Simulation summary

- tetragonal Ga₂AgGe in P4/mmm: r²SCAN (remark: doubtful: it relaxed to a cell whose proportions differ from the given one's by over 8%) resistivity times mean free path, ρλ (mean over directions) 8.075 10⁻¹⁶ Ω m², resistivity times mean free path, ρλ (in the basal plane) 8.471 10⁻¹⁶ Ω m², resistivity times mean free path, ρλ (along c) 7.385 10⁻¹⁶ Ω m², Poisson's ratio (Hill average) 0.470, longitudinal speed of sound in a polycrystal 3.280 km/s, transverse speed of sound in a polycrystal 0.779 km/s